According to N12, ZrMn₂Zn₃ in P4/mmm, tetragonal has a volume of the conventional unit cell of 88.16 Å³ and a number of atoms in the cell of 6.
According to r2SCAN0, M'-YTaO4 in P2/c has a volume of the unit cell of 145.3 Å³ and a number of formula units Z of 2.